r2SCAN+rVV10 predicts that TlGaOS (space group Pca21) has a mean electron mass of 0.55 electron masses. r2SCAN predicts that RhPuF6 (space group R-3) has a net moment of 0.6 μB per atom. SOGGA predicts that CaMgScIn (space group F-43m) has a lowest optical phonon at the zone centre (negative if imaginary) of 127.8 cm⁻¹. HSE06 predicts that MgHgSe2 (space group P-4m2) has a calculated band gap of 1.5 eV. r2SCAN+rVV10 predicts that Pm-3m SrTiO3 (100) deposited on P4_2/nmc HfO2 (001) has a work of separation of 1.72 J/m², a shortest distance across of 1.93 Å and an interface dipole of -0.958 eV. r2SCAN gives NdPt2Ge2 (space group P4/nmm) a colour CIELAB (L*) of 73, a colour CIELAB (a*) of 10, a colour CIELAB (b*) of 8 and a colour CIELAB (C*) of 12. r2SCAN gives ZnIn2TiO6 (space group R3) a strongest infrared line of 434 cm-1, a strongest infrared line's intensity of 2362 km/mol, a total infrared intensity of 9633 km/mol and a highest polar longitudinal frequency of 713 cm-1. r2SCAN gives Rh3Pd2Pt4 (space group C2/m) a states at the Fermi level per eV per atom of its element (Rh 4d) of 1.43, a states at the Fermi level per eV per atom of its element (Pd 4d) of 0.71 and a states at the Fermi level per eV per atom of its element (Pt 5d) of 1.01. r2SCAN gives Pd3PtSe4 (space group P4_2/m) a colour CIELAB (L*) of 72, a colour CIELAB (a*) of 3, a colour CIELAB (b*) of 8 and a colour CIELAB (C*) of 8. r2SCAN predicts that Tl2PbBi (space group P4/mmm) has a calculated band gap of 0.0 eV. WC gives Ba2N2Te (space group C2/m) a lowest optical phonon at the zone centre (negative if imaginary) of 74.68 cm⁻¹. r2SCAN+rVV10 shifted to the HSE06 gap gives Cs3H2I3 (space group P-1) a refractive index at long wavelengths of 1.77, an electronic permittivity of 3.14, a refractive index at 589 nm of 1.81, a birefringence at long wavelengths of 0.032, a birefringence at 589 nm of 0.035 and a Abbe number of 26.